Task: estimate the r2SCAN+rVV10 with HSE06 band edges result for Pnma Sr2Ge(100) on R-3c Al2O3(01-12).
Answer: valence offset (film less substrate) 4.77 eV and conduction offset (film less substrate) -2.64 eV

Q: What does r2SCAN+rVV10 with HSE06 band edges give for the RuAl₂(101)/BaCu₄S₃(010) interface?
A: The valence offset (film less substrate) is 0.55 eV and the conduction offset (film less substrate) is 0.27 eV.

Task: estimate the r2SCAN+rVV10 with HSE06 band edges result for the KDyS₂(0001)/TaVO₅(010) interface (remark: 4f levels left out).
Answer: valence offset (film less substrate) 3.20 eV and conduction offset (film less substrate) 2.86 eV

Task: estimate the r2SCAN+rVV10 with HSE06 band edges result for the NaF(100)/In₂O₃(100) interface.
Answer: valence offset (film less substrate) -2.17 eV and conduction offset (film less substrate) 4.07 eV

Task: estimate the r2SCAN+rVV10 with HSE06 band edges result for the SrBi₂O₄(100)/AlP(110) interface.
Answer: valence offset (film less substrate) -1.35 eV and conduction offset (film less substrate) -0.0794 eV

Task: estimate the r2SCAN+rVV10 with HSE06 band edges result for the WS₂(0001)/CaMg₂N₂(0001) interface, lattice match 2.
Answer: valence offset (film less substrate) -0.615 eV and conduction offset (film less substrate) -2.42 eV

Q: What does r2SCAN+rVV10 with HSE06 band edges give for P21/m V2O5(001) on Fm-3m MgS(100)?
A: The valence offset (film less substrate) is -2.17 eV and the conduction offset (film less substrate) is -3.17 eV.

Q: What does HSE06 hybrid DFT give for the AlInAs₂(112) [zincblende (110)]/AgInSe₂(110) interface, lattice match 2 (remark: not checked against measurements)?
A: The valence offset (film less substrate) is 0.36 eV and the conduction offset (film less substrate) is 0.88 eV.